Calculations on NdCrB4 [Cmmm] with DFT-r2SCAN yield a heat of formation of -0.6 eV per atom. Calculations on HgZn2Te3 [P3m1] with DFT-PBEsol yield a heat of formation of -0.3 eV per atom. With DFT-r2SCAN, we obtain for Zn8Mg3Sc [P3m1, trigonal] a heat of formation of -0.2 eV per atom. Calculations on double perovskite Cs2AgInBr6 [Fm-3m] with HSEsol yield a heat of formation of -1.3 eV per atom.